Computed values

Calculations on orthorhombic Mn5 Rh3 (#65) with r²SCAN yield an average volume per atom of 14.0 Å³ per atom.
Calculations on pyrochlore yttrium zirconate (+3.6% uniaxial strain along [001]) with r²SCAN yield an average volume per atom of 13.4 Å³ per atom.
With PBEsol, we obtain for rhombohedral Ca1 F6 Ni1 (#148) an average volume per atom of 12.8 Å³ per atom.
With PBEsol, we obtain for rhombohedral Al2 C3 Ti5 (#166) (-2% biaxial strain in the (11-20) plane) an average volume per atom of 12.5 Å³ per atom.